Crystal, Symmetry, Case, Functional, Remark, Result
MgWO4, Pbcn, at 600 K, r2SCAN, -, cubic-to-harmonic force ratio in percent at classical thermal displacements 20; percentage of the inverse lifetime of heat-carrying phonons due to four-phonon collisions 8; percentage contribution of tunneling to thermal conductivity 20
"Fm-3m Co2FeAl(100) on Fd-3m LaRh2(100), fit 2", -, -, r²SCAN+rVV10, -, ideal work of separation 3.93 J m⁻²; shortest distance across the interface 2.48 Å; ΔΦ (Co2FeAl relative to LaRh2) 0.304 eV
rutile SnO2, P42/mnm, Al on Sn's site next to In on Sn's site, r2SCAN, -, "lowest obtained energy ΔE_min at 4.76 Å defect spacing and charge -2, measured from the closest-pair configuration -0.09 eV"
CeZnAsN, #166, -, r2SCAN, -, ab-plane effective electron mass 7.3 m0; me*[001] 1.9 m0
Zn2CrWN4, #156, 1/1 SL, PET-OMat-S (machine-learned potential), -, θD from the mean sound velocity 532.2 K
Ba5Ga5Bi, P-6m2, -, r2SCAN, -, average net Bader charge per Ba atom 1.09 e; average net Bader charge per Ga atom -0.71 e; average net Bader charge per Bi atom -1.88 e
La2Ag6In, P-3m1, -, r2SCAN, -, worst-axis resistivity scaling figure of merit ρ0 × λ 19.2 ×10⁻¹⁶ Ω m²
C8H7BF3K, #29, -, HSE06, -, theoretical Eg (direct) 4.12 eV; theoretical energy gap including spin-orbit interaction 4.12 eV
LaPdIn2Si, #107, [001]–[100] shear strain: +1.8%, r2SCAN, -, electronic density of states near the Fermi level (within about 0.2 eV) 0.282 states/eV per atom; strain-induced change in total energy 1.001 meV atom⁻¹; tangential stress 0.782 GPa
BaAg5Sn2, #71, -, r2SCAN, -, D(EF) with spin-orbit interaction 0.35 per eV per atom
CuAl(001)/Bi2O2Se(103) interface, -, -, r²SCAN+rVV10, this method failed a lab check: work of separation, ideal work of separation 1.46 J m⁻²
Ag3(NO3)2(N3), #36, electron carriers, HSE06 + SOC, -, "Seebeck coefficient (1e+18 cm⁻³ doping, 900 K) -764 uV/K; Seebeck coefficient (1e+19 cm⁻³ doping, 900 K) -565 uV/K; Seebeck coefficient (1e+20 cm⁻³ doping, 900 K) -366 uV/K; Seebeck coefficient (1e+21 cm⁻³ doping, 900 K) -166 uV/K"